With r2SCAN meta-GGA, we obtain for CrVN (P4/nmm) a crystal density of 6.50 g cm⁻³, an E$_{compound}$ − E$_{competing}$ phases of 72 meV atom⁻¹, an atomisation energy per atom of 5.15 eV per atom and a D(E$_{F}$) of 0.72 per eV per atom.

With rev-vdW-DF2, we obtain for Ca2N (R-3m) a crystal density of 2.24 g cm⁻³, an E$_{compound}$ − E$_{competing}$ phases of -74 meV atom⁻¹ and a D(E$_{F}$) of 0.31 per eV per atom.

With r2SCAN meta-GGA, we obtain for Pd$_{4}$AgAl (C2/m) a crystal density of 10.29 g cm⁻³, an E$_{compound}$ − E$_{competing}$ phases of 22 meV atom⁻¹, an atomisation energy per atom of 4.25 eV per atom and a D(E$_{F}$) of 0.35 per eV per atom.

Calculations on In3SbS4 (P4/mmm) with r²SCAN+rVV10 yield a crystal density of 5.44 g cm⁻³, an E$_{compound}$ − E$_{competing}$ phases of 258 meV atom⁻¹, an atomisation energy per atom of 3.29 eV per atom and a D(E$_{F}$) of 0.36 per eV per atom.